Pb₃NiHo₅ [No. 193] by DFT-r2SCAN => partial DOS of Ho 5d states at EF per eV and Ho atom 0.98, partial DOS of Ni 3d states at EF per eV and Ni atom 0.41, partial DOS of Pb 6s states at EF per eV and Pb atom 0.017, partial DOS of Pb 6p states at EF per eV and Pb atom 0.21
TiV2Se4 [Fdd2] by DFT-HSE06 => calculated bandgap energy 1.2 eV
K4MnRu4(CO3)8·8H2O [P-1] by r2SCAN+U+rVV10 => number of electrons in occupied 3p states per K atom 6.0, normalized first moment of the occupied K 3p projected density of states about the VBM -12.60 eV, number of electrons in occupied 3d states per Mn atom 5.2, normalized first moment of the occupied Mn 3d projected density of states about the VBM -2.54 eV, number of electrons in occupied 4d states per Ru atom 6.4, normalized first moment of the occupied Ru 4d projected density of states about the VBM -2.67 eV
(ZrO₂)₀.₆₅(TiO₂)₀.₃₅ glass by DFT-r2SCAN (remark: a learned potential made the glass) => static relative permittivity 25.332
Ga₃PdRu₂ [No. 65], (110) surface plane, outermost layer half a plane of Pd, subsurface Ga by DFT-r2SCAN => workfunction 4.3 eV
Au₂YLaGe₂ [No. 156] by DFT-r2SCAN => number of electrons in occupied 5d states per Au atom 9.5, centroid of the occupied Au 5d PDOS (EF = 0) -5.64 eV, number of electrons in occupied 4s states per Ge atom 1.4, centroid of the occupied Ge 4s PDOS (EF = 0) -9.15 eV, number of electrons in occupied 4p states per Ge atom 3.2, centroid of the occupied Ge 4p PDOS (EF = 0) -3.10 eV
CoNpGe [No. 2] by DFT-r2SCAN => μ_0M_s 0.54 T, spin polarization at EF 28 %
CeLi₂Rb₂Se₄ [No. 12] by r2SCAN+rVV10 => E above hull 0.0 meV atom⁻¹, atomisation energy per atom 3.87 eV per atom, density ρ 4.31 g/cm3
Cmcm ZrSi2(001) on Fd-3m LaRu2(110) by r2SCAN+rVV10 => work of separation 4.05 J/m², minimum atom–atom distance between film and substrate 2.33 Å, interfacial contact potential 0.85 eV
InZnAgSe₃ [No. 8] by r2SCAN+SOC (remark: The undoped crystal's own electrons and holes change the coefficient by 10 μV/K or more up to 10¹⁹ per cm³ at 600 K and up to 10¹⁹ at 900 K, and the second set's often at heavier doping and lower temperature too. Those values, of which some even have their sign reversed, hang on the gap, and on giving electrons and holes the same relaxation time. r2SCAN usually makes a gap too narrow. HSE06 gives these bands a gap of 0.93 eV) => intrinsic thermopower along the third most conductive direction at 300 K -651 μV K⁻¹, intrinsic thermopower along the third most conductive direction at 600 K -343 μV K⁻¹, intrinsic thermopower along the third most conductive direction at 900 K -254 μV K⁻¹
Ti₂Cr₂O₇ [No. 12] by r2SCAN+U => cell volume per atom 12 Å^3/atom
ZrPSe [Immm] by DFT-r2SCAN => interband contribution to ε2 at 3 eV 15, interband contribution to ε2 at 5 eV 13
amorphous InGaZnO₄, Zn antisite on the Ga site (Zn_Ga) by DFT-HSE06 (remark: this method missed its lab check; a learned potential made the glass; only 3 of 6 sites gave a value) => standard deviation over sites of the vertical charge transition level above the VBM, charge -1 to 0 0.04 eV
BaCa2MgSi2O8 [P-3] by r2SCAN0 => calculated widest band gap in the vicinity of the Fermi level 8.167 eV, calculated highest occupied to lowest unoccupied eigenvalue gap 8.167 eV
SnTa2O6 [C2/c], interstitial H by r2SCAN with HSE06 band edges => charge-state transition level (-/+) referenced to the VBM 2.39 eV, charge-state transition level (-/+) under the CBM 0.65 eV
C₈H₈S₄ [No. 14] by DFT-HSE06 => calculated smallest direct band-gap energy Eg,dir 2.64 eV, bandgap calculated with spin–orbit coupling (SOC) 2.64 eV
NiCl₂ [No. 166] by r2SCAN+U+rVV10 => net moment μ_net of the free-standing layer 2 μB per formula unit, overall nucleus-to-nucleus thickness of the 2D sheet 2.66 Å, relaxation strain of the exfoliated layer 0.0 %, interlayer distance in the bulk crystal 5.74 Å, shortest distance between atoms in adjacent layers 3.68 Å
Au2TeS [Cm], at 600 K by r2SCAN+rVV10 => upper cut-off frequency enclosing 50% of the integrated spectral thermal conductivity κ(ω) for 100 nm grains 37 cm⁻¹, upper cut-off frequency enclosing 90% of the integrated spectral thermal conductivity κ(ω) for 100 nm grains 82 cm⁻¹
α-Bi₂O₅Se, lithium at an interstitial site by r2SCAN+rVV10 with HSE06 band edges (remark: further charges may be stable) => number of unpaired electrons in the +1 charge state 0.00, number of unpaired electrons in the 0 charge state 1
CdMgS₂ [No. 1] by DFT-r2SCAN => cell volume per atom 23 Å^3/atom
Eu2PdSi3 [P6/mmm] by DFT-r2SCAN => vibrational free energy at 50 K 34 meV atom⁻¹, vibrational free energy at 100 K 30 meV atom⁻¹, vibrational free energy at 200 K 11 meV atom⁻¹, vibrational free energy at 298 K -19 meV atom⁻¹, vibrational free energy at 600 K -151 meV atom⁻¹, vibrational free energy at 1000 K -386 meV atom⁻¹
BiBa₂KO₅ [No. 71], -1% equibiaxial strain in (010) by HSE06+BSE => Eb^exc of the direct-exciton ground state 0.938 eV
AgPd₂CoMg₄ [No. 166] by PET-OMat-S (machine-learned potential) (remark: not the ground state) => GH 20.03 GPa, Young's modulus E in the Hill approximation 55.40 GPa, elastic stiffness coefficient c11 135.0 GPa, elastic stiffness coefficient c12 59.38 GPa, elastic stiffness coefficient c13 42.98 GPa, elastic stiffness coefficient c33 147.7 GPa
InTlLi₂S₄ [No. 82] by DFT-r2SCAN => mean net atomic charge of Li from Bader analysis 0.89 e, mean net atomic charge of Tl from Bader analysis 0.96 e, mean net atomic charge of In from Bader analysis 1.35 e, mean net atomic charge of S from Bader analysis -1.02 e